Compound; Space group; Case; Functional; Computed gap at face [eV]
RhSiTe(010) surface; P2_1/c, #14; Si termination above Te; DFT (r2SCAN); 0.26
Au3TaTe4; P-43m; (110) surface, ending in half a plane of Au2Te2 over AuTaTe2; r2SCAN+rVV10; 1.10
ilmenite-type ZnGeO3(10-11) surface; -; O termination above Ge; DFT (r2SCAN); 2.83